First-principles data

At the PET-OMat-S (machine-learned potential) level, Zr8MnNi in C2/m (-1.5% [010] uniaxial strain) shows a volume of 20.3 Å³ per atom. At the r2SCAN+U level, LiGdCu2F8 in I422 shows a quadrupole coupling size (Gd) of 287 MHz, a highest NQR line (Gd) of 143 MHz, a field gradient Vzz (Cu) of -17.1 ×10²¹ V/m², a field gradient's asymmetry (Cu) of 0.03, a quadrupole coupling size (Cu) of 90.7 MHz and a highest NQR line (Cu) of 45.4 MHz. According to DFT (r2SCAN), RhPuF6 in R-3 has an electron mass (in the ab plane) of 2.9 m_e and an electron mass (along c) of 3.0 m_e. According to DFT (r2SCAN), Mg3In4Sn in C2/m has a states at the Fermi level of 0.39 per eV per atom. At the r2SCANh level, Na3Li(SO4)2·6H2O in R3c shows an elastic constant C33 of 58.7 GPa, an elastic constant C44 of 14.7 GPa and an elastic constant C66 of 17.2 GPa. According to DFT (r2SCAN), ZrP2O7 in Pnnm has a nearest neighbours (P–O) of 1.51 Å and a nearest neighbours (Zr–O) of 2.07 Å. According to r2SCAN+rVV10 with HSE06 band edges, a P vacancy in ordered InAs0.875P0.125 in F-43m (defect formation energy minimized over growth conditions) (remark: further charges may be stable) has a formation energy with Fermi level in mid gap of 1.74 eV. According to DFT (r2SCAN), Sr4Au in Pm-3m has a states at Fermi level with spin-orbit coupling of 0.74 per eV per atom. According to r2SCAN+rVV10, La2SeS2 in Immm (remark: without LO-TO splitting) has a highest zone-center phonon frequency of 268 cm⁻¹. At the DFT (r2SCAN) level, the (102) HgBeSe2 surface in I-42d shows a surface ionization energy of 5.93 eV. According to r2SCAN+rVV10 with HSE06 band edges, Ba at the Cs position in CsHoCdTe3 in Cmcm has an emission width at 300 K (hole capture at charge -1) of 0.43 eV. According to r2SCAN+rVV10, MnN2F2 in C2/m has an energy above hull of 70 meV/atom, a cohesive energy of 4.66 eV/atom and a density of 2.77 g/cm³. According to HSE06 with r2SCAN's spin-orbit shift, a bilayer with MoTeS on top of WSSe has a calculated lower sheet's gap of 1.90 eV and a calculated upper sheet's gap of 1.49 eV. At the sX-LDA level, MgYPdRh in F-43m (using the MgYPdAg cell parameters) shows a calculated band gap of 0.00 eV. At the DFT (PBEsol) level, CsHfI3 in P6_3/mmc shows a volume of 37.4 Å³ per atom. According to r2SCAN+U, Bi2Cu9Ti12O36 in P-3 has a calculated band gap of 1.92 eV. According to r2SCANh, Mg2ZrTiN4 in P2/m has a calculated band gap of 1.53 eV. At the DFT (r2SCAN) level, ScGaAl2O6 in Pna21 shows a bulk modulus of 199 GPa. According to HSE06 + SOC, holes in TaVO5 in P4/n has a Seebeck coefficient at 300 K (doping 1e+18 per cm³) of 737 μV/K, a Seebeck coefficient at 300 K (doping 1e+19 per cm³) of 539 μV/K, a Seebeck coefficient at 300 K (doping 1e+20 per cm³) of 340 μV/K and a Seebeck coefficient at 300 K (doping 1e+21 per cm³) of 145 μV/K. At the r2SCAN+U level, NiMnIn2O6 in P2_1/c shows a net magnetic moment of 0.50 μB per atom. According to r2SCAN+SOC, Pt3Sn4 in C2/m has a density of states within about 0.4 eV of the Fermi level of 0.324 states/eV per atom. At the DFT (r2SCAN) level, Ba2PdPt3Sn4 in P-4m2 shows a formation energy of -0.85 eV per atom. According to HSE06 + SOC, holes in BiSbTe in Pnma has a Seebeck coefficient at 300 K (doping 1e+18 per cm³) of -16 μV/K, a Seebeck coefficient at 300 K (doping 1e+19 per cm³) of 0 μV/K, a Seebeck coefficient at 300 K (doping 1e+20 per cm³) of 75 μV/K and a Seebeck coefficient at 300 K (doping 1e+21 per cm³) of 21 μV/K. At the r2SCAN+U+rVV10 level, CaMn5Br12 in C2/m shows a hole mass (along a) of 1.8 m_e and a hole mass (along b) of 1.8 m_e. According to r2SCAN+rVV10, Sc(SH)S in Cmc2_1 has an electrons per atom (filled shells, Sc 3d) of 1.6, an electrons per atom (filled shells, H 1s) of 0.5, a band centre from the valence band top (filled shells, H 1s) of -4.81 eV, an electrons per atom (filled shells, S 3p) of 4.7 and a band centre from the valence band top (filled shells, S 3p) of -2.34 eV. At the hybrid DFT (HSE06) level, CuInIBr3 in P1 shows a calculated band gap of 2.55 eV. According to r2SCAN+rVV10, non-crystalline Zn/Hf-doped In2O3 (18 cation % Zn and 6 cation % Hf) (remark: a learned potential made the glass) has a Cahill-Pohl minimum thermal conductivity at 300 K of 0.90 W/(m K), a Cahill-Pohl minimum thermal conductivity at high temperature of 1.0 W/(m K), a longitudinal speed of sound of 5.04 km/s and a transverse speed of sound of 2.49 km/s. At the BEEF-vdW level, the (010) Sr4SbBr5 surface in C2/m (9.2 Å thin film) shows a surface ionization energy of 4.03 eV. At the PBEsol+D3 level, Te at the Cl position in Ba3SiCl2 in Immm (sublattice concentration 1/10) (remark: doubtful: it includes the strain energy of another functional's geometry) shows a substitution energy of 1.21 eV. According to DFT (r2SCAN), Hf4Ti2Al3N3 in C2/c has a calculated band gap with spin-orbit coupling of 0.00 eV. According to DFT (r2SCAN), the (100) Pt2Al surface in Pnma (8.1 Å thin film) has a mean distance to the nearest neighbour of 2.562 Å, a distance between the film's outermost nuclei of 7.297 Å and a shortest distance between two atoms of 2.507 Å. According to DFT (r2SCAN), non-crystalline germanium-arsenic-selenium (27 at.% Ge, 38 at.% As and 35 at.% Se) (remark: a learned potential made the glass) has a static dielectric constant of 12.856.